Computed values

TlPuO3 in P4/mbm was studied in DFT-r2SCAN, where its volume of the conventional unit cell equals 162.2 Å³, its number of formula units Z equals 2 and its volume per atom equals 16.22 Å³. Within PET-OMat-S (machine-learned potential), Au2AgPd2Sn in P-4m2 is found to have a cell volume V (Z = 1) of 124.2 Å³.